- NiCo4Ir2 (Imm2, No. 44): PBEsol+DMFT largest lasting magnetic moment of any d shell in the paramagnetic regime 1.019 μB, instantaneous d-shell moment (maximum over sites) 1.690 μB, quasi-particle mass in units of the bare band mass 2.102
- Ga5SbAs2Se3 (Pmm2, No. 25): r²SCAN compression modulus 48 GPa
- SnCs2I6(111) surface (Fm-3m, No. 225), terminated by CsI3 over Sn, from the bulk band edges: HSE06 E_vac − E_CBM 5.4 eV
- Rh2FeMgSc2 (P-3m1, No. 164): r²SCAN formation energy from the elements -0.5 eV atom⁻¹
- Sn2ZrO6 (P-31m, No. 162), calculated at 300 K: r²SCAN median mean free path of heat-carrying phonons 76 nm, median heat-carrier speed 3.5 km s⁻¹, median relaxation time of heat-carrying phonons 19 ps
- Ba2BeN2 (I4/mmm): r²SCAN conduction-band effective mass 0.90 m0
- PtRb3H5 (P4/mbm, No. 127): r²SCAN + SOC valence-band spin-splitting energy 0.00 meV, linear-in-k valence-band spin-splitting parameter 0.00 eV Å, spin splitting of the conduction band 0.00 meV, spin-splitting parameter α of the conduction band 0.00 eV Å
- FeRh5 (P4/mmm, No. 123): r²SCAN-L (remark: not the ground state; doubtful: it includes the strain energy of another functional's geometry) formation energy from the elements 0.0 eV atom⁻¹
- TaPdF6 (Fm-3m, No. 225), P = 2 GPa: r²SCAN (remark: doubtful: the average over energy may be far from the value at the Fermi level itself, and can even change the other way) mean density of states in a window of roughly ±0.2 eV centred on E_F 1.035 states/eV per atom
- InxGa1−xAs (x = 0.5)/Al0.6875Ga0.3125As0.5625Sb0.4375, pseudomorphic on InP(001): HSE06 + SOC conduction band discontinuity ΔE_c (positive if higher in Al0.6875Ga0.3125As0.5625Sb0.4375) 0.928 eV, valence band discontinuity ΔE_v (positive if higher in In0.5Ga0.5As) -0.0535 eV, calculated bandgap of In0.5Ga0.5As 0.652 eV, calculated bandgap of Al0.6875Ga0.3125As0.5625Sb0.4375 1.53 eV
- ZnFeY2C (P4/mmm, No. 123): r²SCAN EFG tensor eigenvalue V_zz for Y -16.8 ×10²¹ V/m², Y-site field-gradient asymmetry parameter 0.26, EFG tensor eigenvalue V_zz for Fe -11.7 ×10²¹ V/m², Fe-site field-gradient asymmetry parameter 0.00, EFG tensor eigenvalue V_zz for Zn -0.74 ×10²¹ V/m², Zn-site field-gradient asymmetry parameter 0.00
- Zn2TiSi (P4/mmm, No. 123), +2% equibiaxial strain in (001): HSE06 (remark: without LO-TO splitting) ω_max(Γ) 302 cm-1